GFN1-xTB (tight binding) predicts that trigonal WMoS3Se (P3m1) (remark: doubtful: it relaxed to a cell whose proportions differ from the given one's by over 8%) has a unit cell volume of 106.3 Å³ and a number of formula units Z of 1.

SOGGA predicts that monoclinic Ba3LaO4 (C2/m) has a unit cell volume of 306.1 Å³ and a number of atoms in the cell of 16.

PET-OMat-S (machine-learned potential) gives rhombohedral Cd2HfTiO6 (R3) a unit cell volume (hexagonal axes) of 370.0 Å³ and a number of atoms in the cell of 30.

GGA-PBE gives La7Pd3 (P63mc) a volume of the conventional unit cell of 618.8 Å³ and a number of formula units Z of 2.

r2SCAN+rVV10 predicts that monoclinic PdTa2O7 (P2_1/c) has a conventional cell volume (Z = 4) of 456.4 Å³.

r2SCAN+rVV10 gives SrLaO2I (Cmcm) a conventional cell volume (Z = 4) of 479.0 Å³ and a volume per atom of 23.95 Å³.

SevenNet-0 (machine-learned potential) predicts that orthorhombic La2Ag3Pd (Pmm2) has a volume of the conventional unit cell of 146.9 Å³ and a number of atoms in the cell of 6.

PET-MAD-S 1.6 (machine-learned potential) gives hexagonal CdS (cadmium monosulfide) (P6_3mc) a cell volume V of 304.3 Å³ and a number of formula units Z of 6.